DFT-HSE06 predicts that the XPS Si 2p3/2 signal of pyrochlore scandium disilicate (Fd3̄m, no. 227) has a binding energy relative to the valence band maximum of 98.92 eV.
r2SCAN shifted to the HSE06 gap gives Ba₅Ru₂O₁₀ (P6₃/mmc, no. 194) a calculated absorption onset energy minus bandgap of 0.15 eV, a photon energy at which the direct absorption coefficient reaches 10 μm⁻¹ of 2.73 eV, an absorption coefficient at 589 nm from direct transitions of 0.00 per μm and a photovoltaic efficiency limit of a 0.5 μm film from direct optical transitions of 12.4 %.
r2SCAN+D3(BJ)-ATM predicts that B-V2O5 (C2/c) (+4.5% biaxial strain in the (010) plane, other dimensions held) has an E_strain of 40.18 meV atom⁻¹ and a mean in-plane stress σ∥ (positive = tensile) of 12.53 GPa.
DFT-HSE06 predicts that ZnGa₂Te₂Se₂ (C2, no. 5) has a calculated VBM–CBM gap of 1.72 eV.
DFT-r2SCAN gives Rh₂IrSe₆ (C2/m, no. 12) a Fermi-level density of states g(EF) in the presence of SOC of 0.21 per eV per atom.
DFT-r2SCAN predicts that Sc₁₀RuPd₃ (P6₃/mmc, no. 194) has a Ru-site Vzz of 9.05 ×10²¹ V/m², a ruthenium electric field gradient (EFG) asymmetry parameter of 0.00, a size of the Ru NMR quadrupolar coupling CQ of 101 MHz, a frequency of the uppermost Ru NQR line of 30.2 MHz, a Pd-site Vzz of -6.91 ×10²¹ V/m² and a palladium electric field gradient (EFG) asymmetry parameter of 0.73.
DFT-r2SCAN predicts that Ba₂Zn₃In₄Ga (P4̄m2, no. 115) has a 450 nm reflectance of 58 %, a 550 nm reflectance of 54 %, a 633 nm reflectance of 57 % and a 650 nm reflectance of 58 %.
Boltzmann equation in r2SCAN, with Cu's mass set to 107.9 predicts that 2H-copper aluminum oxide (temperature: 300, mass of: Cu, mass: 107.9) has a share of κ_lat due to interband phonon tunnelling at 300 K (r2SCAN, Boltzmann equation, mass substitution on one element) of 0.34 %, a r2SCAN BTE 4ph share of heat-carrying phonon scattering at T = 300 K with mass substitution on one element of 8.9 %, a Λ50 at 300 K (phonon BTE, r2SCAN, mass of one element changed) of 83.8 nm, a lattice thermal conductivity along the a axis at 300 K from the Boltzmann transport equation in r2SCAN with the atomic mass of one element changed of 54.96 W/mK, a κL along b at 300 K (r2SCAN, phonon BTE, modified mass for one element) of 54.96 W/mK and a κph ∥ c (300 K, phonon BTE, DFT-r2SCAN, modified mass for one element) of 69.29 W/mK.
r2SCAN+U gives Sr₂Ca₃V₃O₁₃ (P6₃/m, no. 176) a maximum local magnetic moment of 0.88 μB, a saturation magnetization of 0.00 T and an energetic preference for ferromagnetism over the lowest-lying alternative ordering of -5 meV per magnetic atom.
DFT-r2SCAN predicts that La₃AuGeS₇ (P6₃, no. 173) has a mean Bader effective charge QB of La of 1.95 e, a mean Bader effective charge QB of Au of 0.00 e, a mean Bader effective charge QB of Ge of 1.44 e and a mean Bader effective charge QB of S of -1.04 e.
DFT-r2SCAN gives CaLaNi₈C₂ (P6/mmm, no. 191) a B0 of 157 GPa.
r2SCAN+D3(BJ) gives a sheet of Hf4ZrS8Te2 (C2/m) (2 layers) a cleavage energy of 0.28 J/m^2.
PET-MAD-S 1.6 (machine-learned potential) gives Li₆Sr₄TaNbN₈ (C2, no. 5) a lowest ω_opt(Γ) (< 0 if imaginary) of 56.77 cm-1.
DFT-r2SCAN gives the (102) surface of LiTbO2 (Pnma) a surface formation energy of 1.24 J/m^2.
r2SCAN+U gives CoMnV₄O₁₂ (P1, no. 1) a single-crystal elastic constant C44 of 26.2 GPa, a single-crystal elastic constant C55 of 30.3 GPa, a single-crystal elastic constant C66 of 30.7 GPa, a single-crystal elastic constant C14 of 0.9 GPa, a single-crystal elastic constant C15 of -1.9 GPa and a single-crystal elastic constant C16 of -0.5 GPa.
DFT-r2SCAN gives magnesite (magnesium carbonate) (R3̄c, no. 167) (at T = 300 K) an a-axis lattice thermal conductivity of a single 100 nm grain of 14 W/mK, an intragranular κ_lat along the b axis (grain size 100 nm) of 14 W/mK and an intragrain lattice thermal conductivity along c for a grain size of 100 nm of 13 W/mK.
r2SCAN+rVV10 predicts that K₃MnSc₃Te₈ (R3̄m, no. 166) has a saturation magnetization of 0.077 T and a spin polarization at EF of 51 %.
DFT-HSE06 gives F on O's site next to Zr on In's site in bixbyite In2O3 (Ia-3) an E_bind for Fermi level at the host's own trapped hole's level (positive = bound) of -0.47 eV, an E_bind for EF = Ev + Eg/2 (positive = bound) of -0.47 eV, an E_bind for n-type limit, EF = Ec (positive = bound) of -0.47 eV and an E_bind for neutral defects (positive = bound) of -0.47 eV.
PBE0 predicts that a S substitutional on O complexed with a Si substitutional on Ga in beta-gallium oxide (remark: S_O–Si_Ga(+7) may not be converged; S_O–Si_Ga(+5) has rearranged away from the named sites; S_O–Si_Ga(+5) may not be converged; the host may rearrange around S_O–Si_Ga(+5); the host may rearrange around S_O–Si_Ga(+7)) has a (+5/+7) CTL above the VBM of 0.84 eV.
PET-MAD-S 1.6+D3(BJ) (machine-learned potential) predicts that an ultrathin sheet of ZrTeS₄ (C2/m, no. 12) (number of layers: 3) has a cleavage energy of 0.34 J/m^2.
DFT-r2SCAN gives Y₅In₄Ga (P4/mmm, no. 123) a B0 of 63 GPa.
DFT-r2SCAN gives In2Hf3S6 (C2/m) a formation enthalpy of -1.42 eV atom⁻¹.
r2SCAN+rVV10 with HSE06 band edges predicts that AlN(0001)A/SrMg₂N₂(0001) has a hole barrier from AlN into SrMg₂N₂ of -1.85 eV and an electron barrier from SrMg₂N₂ into AlN of 0.847 eV.
DFT-r2SCAN gives TiTe3O8 (Ia-3) a single-crystal elastic constant C11 of 111 GPa, a single-crystal elastic constant C12 of 1.8 GPa and a single-crystal elastic constant C44 of 40.5 GPa.
DFT-r2SCAN predicts that In2Sn (I4/mmm) has a 450 nm reflectance of 89 %, a 550 nm reflectance of 88 %, a 633 nm reflectance of 89 % and a 650 nm reflectance of 89 %.
r2SCAN+U predicts that MgNiFe₄O₈ (C2/m, no. 12) has an rms vibrational amplitude of Fe in the a direction at 298 K of 0.064 Å, a root-mean-square displacement of iron atoms along b at 298 K of 0.062 Å, a r.m.s. amplitude of thermal vibration of Fe along the c-axis at T = 298 K of 0.065 Å, an rms vibrational amplitude of O in the a direction at 298 K of 0.070 Å, a root-mean-square displacement of oxygen atoms along b at 298 K of 0.070 Å and a r.m.s. amplitude of thermal vibration of O along the c-axis at T = 298 K of 0.070 Å.
DFT-r2SCAN gives Ti₈CrSb₂ (Immm, no. 71) a Cr-projected spin moment magnitude from a calculation with spin-orbit coupling of 0.49 μB.
DFT-r2SCAN predicts that Ag₆AuS₄ (Cm, no. 8) has an average volume per atom of 20.4 A^3/atom.
DFT-r2SCAN gives the (110) surface of Nd3Si2S8Br (C2/c) (ending in half a plane of Br over Nd) a displacement of surface bromine atoms away from the middle of the slab of 0.44 Å.
DFT (LDA) predicts that PtSn₂Nb₂S₁₀ (P3̄m1, no. 164) has a calculated VBM–CBM gap of 0.00 eV.
r2SCAN+rVV10 gives C₁₄H₁₂O₃ (P1̄, no. 2) a density of states effective mass for electrons of 4.1 mₑ, a NC (300 K) of 2.1e+20 per cm³, an energy separation between the two lowest conduction bands of 0.20 eV, an effective mass (holes) of 10 mₑ, a mdh* of 6.8 mₑ and an effective DOS Nv (T = 300 K) of 4.4e+20 per cm³.
MS-B86bl gives SrPdAs (P6₃/mmc, no. 194) a density of states N(E) averaged over approximately EF ± 0.2 eV of 0.607 states/eV per atom.